DFT results

Q: What does GGA-PBEsol give for Ba2ScAuO4 [P4/mmm]?
A: The volume of the unit cell (Z = 1) is 139.1 Å³.

Q: What does r2SCAN+rVV10 give for indium nitride [F-43m]?
A: The volume of the unit cell (Z = 4) is 123.8 Å³.

Task: estimate the r2SCAN+rVV10 result for barium diselenide [C2/c].
Answer: volume of the unit cell 395.6 Å³ and number of atoms in the cell 12

Task: estimate the GGA-PBEsol result for ScPdSn [F-43m].
Answer: volume of the unit cell (12 atoms) 252.8 Å³

Q: What does GGA-PBEsol give for BaAlSiF [P4/nmm]?
A: The volume of the unit cell (Z = 2) is 168.8 Å³.

Q: What does AM05 give for WSe3 [Pm-3m]?
A: The volume of the unit cell (4 atoms) is 116.9 Å³.

Task: estimate the r2SCANh result for Zn2Ta2O7 [C2/m].
Answer: volume of the unit cell (Z = 2) 294.1 Å³

Task: estimate the r2SCAN+D3(BJ) result for Ag4I3Br [I-42m].
Answer: volume of the unit cell 534.9 Å³ and number of formula units Z 2

Task: estimate the r²SCAN result for Sn5SSe3Te [R3m].
Answer: volume of the unit cell (hexagonal axes) 845.7 Å³ and number of formula units Z 3

Task: estimate the r²SCAN result for CaMn3SiGe3O12 [R-3] (remark: not the ground state).
Answer: volume of the unit cell (hexagonal axes) 576.5 Å³ and number of formula units Z 3

Q: What does r²SCAN give for MnPt12Sn3 [P4/mmm]?
A: The volume of the unit cell is 255.7 Å³ and the number of formula units Z is 1.

Task: estimate the GGA-PBE result for molybdenum monoarsenide [P6_3/mmc].
Answer: volume of the unit cell 65.45 Å³ and number of formula units Z 2